Computed values

Task: estimate the DFT-PBEsol result for the (100) surface of MnP-type NiSi (Pnma) (10.2 Å film).
Answer: work function φ 4.87 eV
When NiSi (Pnma) is measured, the work function is 4.84 eV.

Task: estimate the DFT-PBE result for OsGe2 (Fm-3m).
Answer: total magnetic moment per atom 0.00 μB/atom